Calculated properties

crystal; symmetry; system; theory; γ_el [mJ/(mol K²)]
RhCo₄; I4/m, #87; pressure: 4 GPa; PBEsol+DMFT; 49.410
Cr₂La₂CSi₂; I4/mmm, #139; -; PBEsol+DMFT; 17.920